| Compound | Space group | Theory | Result |
|---|---|---|---|
| GdCuAl₄Ge₂ | C2/m | DFT-PBEsol | unit-cell volume (Z = 2) 298.4 Å³ |
| Na₃CuFe₂O₆ | P-3m1 | r2SCAN+U | unit-cell volume 125.0 Å³; number of formula units Z 1 |